r2SCAN+U+rVV10 predicts that Ti<sub>3</sub>W(PO<sub>4</sub>)<sub>6</sub> (R3) has a volume of the conventional unit cell (hexagonal axes) of 1349 Å³, a number of formula units Z of 3 and a volume per atom of 13.23 Å³.
r2SCAN+rVV10 predicts that Ag3Cd2In3Se8 (P-4) has a volume of the conventional unit cell (16 atoms) of 444.6 Å³.
LAK gives Mg<sub>2</sub>LuSbO<sub>6</sub> (R3) (remark: doubtful: the cell isn't fully relaxed) a volume of the conventional unit cell (hexagonal axes) of 347.7 Å³ and a number of formula units Z of 3.
r2SCAN meta-GGA gives FePb<sub>2</sub>TaO<sub>6</sub> (C2/m) a volume of the conventional unit cell of 255.8 Å³ and a number of formula units Z of 2.
LAK predicts that YGaH<sub>6</sub> (Fm-3m) has a volume of the conventional unit cell of 461.0 Å³, a number of atoms in the cell of 32 and a volume per atom of 14.41 Å³.
r2SCAN meta-GGA predicts that EuCdSi (P-62m) has a volume of the conventional unit cell of 210.3 Å³ and a number of atoms in the cell of 9.
r2SCAN meta-GGA predicts that alpha-Si<sub>3</sub>N<sub>4</sub> (P31c) has a volume of the conventional unit cell (Z = 4) of 292.6 Å³ and a volume per atom of 10.45 Å³.
DFT (PBEsol) predicts that rock-salt KCl (Fm-3m) has a volume of the conventional unit cell (Z = 4) of 240.3 Å³.
r2SCAN meta-GGA predicts that Ti5VC3 (C2/m) has a volume of the conventional unit cell (Z = 4) of 460.4 Å³ and a volume per atom of 12.79 Å³.
HSE06+D3(BJ) predicts that C<sub>6</sub>F<sub>8</sub>O<sub>4</sub> (P-1) has a volume of the conventional unit cell of 237.5 Å³ and a number of atoms in the cell of 18.
MACE-MPA-0 (machine-learned potential) predicts that RuNiCuAl<sub>3</sub> (Amm2) has a volume of the conventional unit cell of 159.7 Å³, a number of atoms in the cell of 12 and a volume per atom of 13.31 Å³.
HSE06 hybrid DFT gives NaBeAs (P-6m2) a volume of the conventional unit cell of 57.15 Å³ and a number of formula units Z of 1.